Computed values

PET-OMAD-S+D3(BJ) (machine-learned potential) gives YBi2SbS6 (Cm) a unit cell volume of 471.7 Å³ and a number of formula units Z of 2.
DFT-PBE predicts that Al2PCl (Pmn21) (remark: doubtful) has a cell volume of 218.1 Å³ and a number of atoms in the cell of 8.
HSE03 gives Nb$_3$Mn (Cmmm) a cell volume V of 128.5 Å³, a number of atoms in the cell of 8 and a volume per atom of 16.06 Å³.
DFT-PBEsol predicts that RuPtAgAl (F-43m) has a unit cell volume of 233.5 Å³ and a number of formula units Z of 4.